{"formula": "amorphous Si64Na27P9 oxide", "xc": "r²SCAN+rVV10", "remark": "a learned potential made the glass; this method failed its lab check; its conductivities tend to be low", "k_AF (T = 600 K) [W/(m K)]": 0.910}
{"formula": "In2Y", "sg": "Imma", "xc": "r2SCAN meta-GGA", "mean net atomic charge of Y from Bader analysis [e]": 1.49, "mean net atomic charge of In from Bader analysis [e]": -0.75}
{"formula": "AlIn2MgBa", "sg": "I-4m2", "xc": "r2SCAN meta-GGA", "interband ε_2 at 0.5 eV": 26, "interband ε_2 at 0.75 eV": 28, "interband ε_2 at 1 eV": 25, "interband ε_2 at 1.25 eV": 23, "interband ε_2 at 1.5 eV": 22, "interband ε_2 at 2 eV": 25}
{"formula": "Mg2SrBa3Te2O12", "sg": "R3m", "xc": "r2SCAN meta-GGA", "modulus of rigidity [GPa]": 82.7, "tensile modulus [GPa]": 204, "Poisson's ratio σ": 0.23, "ρ [g/cm^3]": 6.25, "modulus of hydrostatic compression [GPa]": 128, "universal anisotropy factor A_U": 0.31}